Calculated properties

Ta$_{4}$GaSi (#97) | hybrid DFT (HSE06) | electronic DOS in a window of about ±0.2 eV centered on the Fermi energy: 0.418 states/eV per atom
Ta3W2V (P4/mmm) | DFT (PBEsol) | electronic DOS in a window of about ±0.2 eV centered on the Fermi energy: 1.013 states/eV per atom | polycrystalline shear modulus in the Voigt-Reuss-Hill approximation: 67.63 GPa | polycrystalline Young's modulus (Hill): 185.3 GPa | elastic stiffness coefficient c$_{11}$: 352.3 GPa | elastic stiffness coefficient c$_{12}$: 172.9 GPa | elastic stiffness coefficient c$_{13}$: 184.8 GPa
TaTi$_{2}$SiC$_{4}$ (#156) | hybrid DFT (HSE06) | electronic DOS in a window of about ±0.2 eV centered on the Fermi energy: 0.204 states/eV per atom | polycrystalline shear modulus in the Voigt-Reuss-Hill approximation: 71.20 GPa | polycrystalline Young's modulus (Hill): 190.7 GPa | elastic stiffness coefficient c$_{11}$: 323.9 GPa | elastic stiffness coefficient c$_{12}$: 135.3 GPa | elastic stiffness coefficient c$_{13}$: 136.7 GPa
TiIrAl$_{4}$ (#65) | hybrid DFT (HSE06) | electronic DOS in a window of about ±0.2 eV centered on the Fermi energy: 0.242 states/eV per atom
FePd$_{3}$ (#139), (100) face, 7.7 Å film | DFT (r2SCAN) | electronic DOS in a window of about ±0.2 eV centered on the Fermi energy: 0.622 states/eV per atom | spin polarisation near the Fermi level: -48.27 % | largest local magnetic moment (spin contribution): 3.590 Bohr magnetons
PbGeTe4 (I422), +1% biaxial strain in the (001) plane | OFR2 | electronic DOS in a window of about ±0.2 eV centered on the Fermi energy: 0.153 states/eV per atom | strain energy: 1.478 meV per atom | mean in-plane stress (negative in compression): 0.867 GPa
NbIr3 (Pm-3m), (311) surface, 7.0 Å film | hybrid DFT (HSE06) | electronic DOS in a window of about ±0.2 eV centered on the Fermi energy: 0.645 states/eV per atom
LaCu$_{2}$P$_{2}$, film, in (10$\bar{1}$1) orientation,, about 12 Å thick (on the ordered crystal's own axes), with Zr for the outermost La | DFT (r2SCAN) | electronic DOS in a window of about ±0.2 eV centered on the Fermi energy: 0.443 states/eV per atom
Ti$_{2}$Au$_{3}$ (#129), (100) face, 10.1 Å film | DFT (PBEsol) | electronic DOS in a window of about ±0.2 eV centered on the Fermi energy: 0.791 states/eV per atom | spin polarisation near the Fermi level: 14.52 % | largest local magnetic moment (spin contribution): 0.949 Bohr magnetons
MoAu3 (Pmmn) | WC | electronic DOS in a window of about ±0.2 eV centered on the Fermi energy: 0.990 states/eV per atom | spin polarisation near the Fermi level: 52.42 % | largest local magnetic moment (spin contribution): 0.723 Bohr magnetons
Sc$_{4}$ZrNi$_{5}$ (#123), +3% shear strain between [001] and [100] | DFT (PBEsol) | electronic DOS in a window of about ±0.2 eV centered on the Fermi energy: 0.811 states/eV per atom | strain energy: 2.249 meV per atom | shearing stress: 1.532 GPa
Sc$_{2}$TiC$_{2}$ (#12), on the lattice of Sc2MnC2 | MGGAC | electronic DOS in a window of about ±0.2 eV centered on the Fermi energy: 0.417 states/eV per atom
AlCoIrNi (#47) | DFT (r2SCAN) | electronic DOS in a window of about ±0.2 eV centered on the Fermi energy: 0.683 states/eV per atom | avg. Fermi velocity v$_{F}$: 3.627 10⁵ m/s | spin polarisation near the Fermi level: -32.32 % | largest local magnetic moment (spin contribution): 1.832 Bohr magnetons
Ta$_{3}$Nb$_{4}$ (#139), -2.4% biaxial strain in the (001) plane | DFT (PBEsol) | electronic DOS in a window of about ±0.2 eV centered on the Fermi energy: 1.410 states/eV per atom | strain energy: 15.59 meV per atom | mean in-plane stress (negative in compression): -6.801 GPa
Sc$_{3}$PTe (#11), (010) face, 5.8 Å film | DFT (r2SCAN) | electronic DOS in a window of about ±0.2 eV centered on the Fermi energy: 0.994 states/eV per atom
ε-tantalum(III) nitride (#189), at 2 GPa | HISS | electronic DOS in a window of about ±0.2 eV centered on the Fermi energy: 0.059 states/eV per atom
SnSi8C (R3m), at 3 GPa | GFN1-xTB (tight binding) | electronic DOS in a window of about ±0.2 eV centered on the Fermi energy: 0.221 states/eV per atom
Co2Sn3Pb (Fmm2) | optB86b-vdW | electronic DOS in a window of about ±0.2 eV centered on the Fermi energy: 0.566 states/eV per atom
ThBrCl (#11), isolated sheet, 2 layers | r²SCAN+D3(BJ) | electronic DOS in a window of about ±0.2 eV centered on the Fermi energy: 0.439 states/eV per atom
ScTiZr$_{6}$ (#187) | DFT (PBEsol) | electronic DOS in a window of about ±0.2 eV centered on the Fermi energy: 0.811 states/eV per atom
YTaN$_{2}$ (#62), (010) face, 8.0 Å film | DFT (r2SCAN) | electronic DOS in a window of about ±0.2 eV centered on the Fermi energy: 0.360 states/eV per atom
ZrIrCoAl (F-43m) | PBEsol+SOC | electronic DOS in a window of about ±0.2 eV centered on the Fermi energy: 0.385 states/eV per atom | largest local magnetic moment (spin contribution): 0.932 Bohr magnetons | maximum magnitude of the site-projected orbital moment: 0.016 Bohr magnetons
ZrGa2 (Cmmm), (010) surface, 6.4 Å film | DFT (r2SCAN) | electronic DOS in a window of about ±0.2 eV centered on the Fermi energy: 0.335 states/eV per atom
CsInHgSe$_{2}$ (#67) | LDA+SOC | electronic DOS in a window of about ±0.2 eV centered on the Fermi energy: 0.128 states/eV per atom